DFT results

At the SevenNet-l3i5 (machine-learned potential) level, MgBi2O6 (P42/mnm) shows a cell volume (18 atoms) of 241.4 Å³.
At the r²SCAN level, PdAu (R-3m) shows a volume of the unit cell (hexagonal axes) of 97.14 Å³, a number of atoms in the cell of 6 and a volume per atom of 16.19 Å³.
At the r²SCAN level, NdAlBi2 (I4_122) shows a cell volume V (Z = 8) of 930.9 Å³.
At the HISS level, ZrIr2In (Pmmm) shows a unit-cell volume of 67.73 Å³, a number of formula units Z of 1 and a volume per atom of 16.93 Å³.
At the GGA-PBE level, Mn (Im-3m) shows a unit-cell volume of 21.55 Å³ and a number of atoms in the cell of 2.
According to GGA-PBEsol, MnNi (Cmmm) (remark: doubtful) has a conventional cell volume (12 atoms) of 133.1 Å³ and a volume per atom of 11.09 Å³.
At the AM05 level, K2NaVO8 (I-42m) shows a volume of the conventional unit cell (24 atoms) of 323.2 Å³.
According to PBE+D3(BJ), NaBiSe2 (R-3m) has a volume of the unit cell (hexagonal axes) of 312.9 Å³ and a number of atoms in the cell of 12.
According to r²SCAN, AuCuSnSb (P3m1) has a unit cell volume (Z = 1) of 84.48 Å³.
At the r²SCANh level, Sn4GePI (I-4) shows a unit cell volume of 432.5 Å³ and a number of atoms in the cell of 14.
At the optPBE-vdW level, Sn2SiC (P3m1) shows a cell volume (Z = 1) of 89.12 Å³.
At the r²SCAN+rVV10 level, RbB3O5 (C2/c) shows a volume of the conventional unit cell of 763.2 Å³ and a number of formula units Z of 8.
At the r²SCAN+rVV10 level, RbCaGaTe3 (Cmcm) shows a unit cell volume of 846.2 Å³, a number of atoms in the cell of 24 and a volume per atom of 35.26 Å³.
At the HSE level, Ti5Re3 (Pmm2) shows a conventional cell volume of 125.6 Å³ and a number of formula units Z of 1.
At the LDA+U level, HgO (P6_3mc) shows a unit-cell volume (20 atoms) of 336.1 Å³.
At the r²SCAN level, Zr3C2O2 (R-3m) shows a unit cell volume (hexagonal axes, Z = 3) of 260.0 Å³.